compound	space group	method	remark	result
Cu2GaAlS4	C2	r²SCAN	-	cell volume V 295.3 Å³; number of formula units Z 2; volume per atom 18.46 Å³
La3Au2	Fmmm	MACE-MPA-0 (machine-learned potential)	-	cell volume V 581.1 Å³; number of formula units Z 4
trigonal GaAlAsSb	P3m1	GGA-PBEsol	-	cell volume V 411.8 Å³; number of formula units Z 4
tetragonal NaMg4Nb4WRu2	P4/mmm	r²SCAN	-	cell volume V (12 atoms) 230.3 Å³
gamma-WO3	-	vdW-DF2	it relaxed far from the starting structure	cell volume V (Z = 8) 459.2 Å³
tetragonal Ca6SnSiO2	P4/mmm	GGA-PBEsol	-	cell volume V 210.5 Å³; number of formula units Z 1
tetragonal YRhZnSi (yttrium rhodium zinc silicide)	P4/nmm	r²SCAN	-	cell volume V (8 atoms) 156.6 Å³
orthorhombic KSCN	-	r²SCAN	-	cell volume V 335.4 Å³; number of atoms in the cell 16; volume per atom 20.96 Å³
tetragonal intermetallic LuPrSn6	P4/mmm	GGA-PBE	-	cell volume V (Z = 1) 210.5 Å³
cubic intermetallic MgRh2Al	Fm-3m	r²SCAN	-	cell volume V (Z = 4) 220.3 Å³
tetragonal LiZnPS4	I-4	r2SCAN+rVV10	-	cell volume V 292.3 Å³; number of atoms in the cell 14; volume per atom 20.88 Å³
cubic intermetallic Ru2MnSn	Fm-3m	r²SCAN	-	cell volume V (16 atoms) 239.0 Å³
trigonal CaCdZnS3 (calcium cadmium zinc sulfide)	P3m1	PBEsol+D3	-	cell volume V 144.8 Å³; number of formula units Z 1
tetragonal Bi2SOTe	I-4m2	GGA-PBEsol	-	cell volume V (10 atoms) 233.0 Å³; volume per atom 23.30 Å³
tetragonal intermetallic SrMg2In2	I4/mmm	AM05	-	cell volume V (10 atoms) 278.8 Å³
LiNbS3	R-3	GGA-PBEsol	-	cell volume V (hexagonal axes) 566.7 Å³; number of formula units Z 6; volume per atom 18.89 Å³
tetragonal intermetallic SrAu4Zn2	I4/mmm	r²SCAN	-	cell volume V (14 atoms) 267.1 Å³
monoclinic intermetallic IrNiCu2	Cm	GGA-PBEsol	-	cell volume V (8 atoms) 95.48 Å³; volume per atom 11.94 Å³
CaF2-type CoSi2	-	LDA	-	cell volume V 147.8 Å³; number of atoms in the cell 12; volume per atom 12.32 Å³
rhombohedral Ba3Te2O9	R-3m	PET-OMat-S (machine-learned potential)	-	cell volume V (hexagonal axes, 42 atoms) 639.4 Å³
La3Pt2NiIn3	P-62m	HSE06	-	cell volume V 210.8 Å³; number of atoms in the cell 9
monoclinic ordered TaS4I0.5Cl0.5	C2	rev-vdW-DF2	-	cell volume V (24 atoms) 568.2 Å³; volume per atom 23.68 Å³
rhombohedral GaNbMoO7 (gallium niobium molybdenum oxide)	R3m	r²SCAN	-	cell volume V (hexagonal axes, 30 atoms) 608.1 Å³; volume per atom 20.27 Å³
YBi2	Cmce	MACE-MPA-0 (machine-learned potential)	-	cell volume V 736.5 Å³; number of formula units Z 8